At the r2SCAN meta-GGA level, NbPdAl in I4mm, no. 107 shows an optical absorption per unit volume of a small spherical particle in water between 400 and 700 nm of 12 μm²/μm³ and an optical absorption per unit volume of a small spherical particle in water between 700 and 1350 nm of 4.0 μm²/μm³.
At the r2SCAN meta-GGA level, Pt4GaSi in P4/mmm, no. 123 shows an unscreened plasma frequency of 6.17 eV, a vF,rms of 12.9 ×10⁵ m/s, a bulk resistivity × electron mean free path of 17.2 ×10⁻¹⁶ Ω m², a minimum plasma energy ħω_p of 6.16 eV, a largest principal value of ωp of 6.20 eV and an electrical resistivity times electron mean free path (ρ·λ) for transport along the best axis of 17.0 ×10⁻¹⁶ Ω m².